Simulation summary

r²SCAN gives orthorhombic Ca3In2O6 (Pbam) a shear modulus of 62 GPa and a Young's modulus of 160 GPa.
r²SCAN predicts that cubic CsBe2F5 (P4_132) has a shear modulus of 10.5 GPa, a Young's modulus of 27.6 GPa, a Poisson ratio of 0.32, a density of 3.32 g/cm³, a hydrostatic bulk modulus of 25.4 GPa and a universal anisotropy index of 0.64.
r²SCAN predicts that Sc6Ni2In (Immm) has a shear modulus of 32.3 GPa, a Young's modulus of 84.9 GPa, a Poisson ratio of 0.32, a density of 4.52 g/cm³, a hydrostatic bulk modulus of 76.5 GPa and a universal anisotropy index of 0.28.
r²SCAN predicts that Ho2Ni5B4 (C2/m) has a shear modulus of 83 GPa and a Young's modulus of 214 GPa.
r2SCAN+rVV10 gives SrLaPd2Sb2 (P-3m1) a shear modulus of 30.6 GPa, a Young's modulus of 80.7 GPa, a Poisson ratio of 0.32, a density of 7.24 g/cm³, a hydrostatic bulk modulus of 68.0 GPa and a universal anisotropy index of 0.49.
r²SCAN gives BaPb(BO3)2 (R-3) a shear modulus of 34.7 GPa, a Young's modulus of 92.9 GPa, a Poisson ratio of 0.34, a density of 5.59 g/cm³, a hydrostatic bulk modulus of 91.6 GPa and a universal anisotropy index of 1.8.
r²SCAN gives Mg2Rh2Ga (P4/mbm) a shear modulus of 51.9 GPa, a Young's modulus of 136 GPa, a Poisson ratio of 0.31, a density of 6.58 g/cm³, a hydrostatic bulk modulus of 112 GPa and a universal anisotropy index of 0.60.
r²SCAN gives orthorhombic ScMgGa4 (Immm) a shear modulus of 45.9 GPa, a Young's modulus of 114 GPa, a Poisson ratio of 0.24, a density of 5.45 g/cm³, a hydrostatic bulk modulus of 72.5 GPa and a universal anisotropy index of 0.20.